Q: What does r2SCAN give for Hf8NiIr3 (C222)?
A: The states at the Fermi level per eV per atom of its element (Hf 5d) is 1.00, the states at the Fermi level per eV per atom of its element (Ni 3d) is 0.57 and the states at the Fermi level per eV per atom of its element (Ir 5d) is 0.39.

Q: What does PBEsol give for Rb2YScS4 (P2/m)?
A: The transverse speed of sound in a polycrystal is 2.904 km/s and the elastic Debye temperature is 328.1 K.

Task: estimate the HSE06 with spin–orbit coupling result for IrSbP (P21/c).
Answer: undoped conductivity over relaxation time (900 K) 0.0035 ×10¹⁸ per Ω m s

Task: estimate the r²SCAN+rVV10 result for ZnSb4(NH3)6S7 (P-1).
Answer: shear modulus 9.0 GPa, Young's modulus 23.4 GPa, Poisson ratio 0.30, density 2.95 g/cm³, hydrostatic bulk modulus 19.4 GPa and universal anisotropy index 0.42

Q: What does r2SCAN give for InNbO3 (Fd-3m)?
A: The energy of formation is -2.3 eV/atom.

Task: estimate the AM05 result for Sn2Ge3C (Cm).
Answer: density of states within about 0.2 eV of the Fermi level 0.058 states/eV per atom

Task: estimate the r2SCAN result for PdAu3Zn8 (P1).
Answer: states at the Fermi level per eV per atom of its element (Pd 4d) 0.15, states at the Fermi level per eV per atom of its element (Au 5d) 0.059 and states at the Fermi level per eV per atom of its element (Zn 3d) 0.005

Q: What does GFN1-xTB (tight binding) give for Ti3VN4 (Cmmm) (-0.75% biaxial strain in the (001) plane)?
A: The energy relative to the unstrained cell is 0.885 meV/atom and the mean in-plane stress, positive in tension is -2.789 GPa.

Task: estimate the HSE06 result for C5Cl3MnO5Sn (P21/c) ((001)-plane biaxial strain: +1%) (remark: doubtful).
Answer: hole mass (harmonic mean over directions) 6.408 m_e

Q: What does r2SCAN give for CdBeS2 (I-42d) (temperature: 600 K)?
A: The frequency below which heat is carried in 100 nm grains (50%) is 52 cm-1 and the frequency below which heat is carried in 100 nm grains (90%) is 214 cm-1.

Q: What does r2SCAN give for the (20-1) face of TiTa5C4 (C2/m) (terminated by half a layer of Ta over 2 C)?
A: The work function is 3.9 eV.

Task: estimate the r2SCAN result for NiIr4 (I4/m).
Answer: reflectance (450 nm) 74 %, reflectance (550 nm) 75 %, reflectance (633 nm) 76 % and reflectance (650 nm) 76 %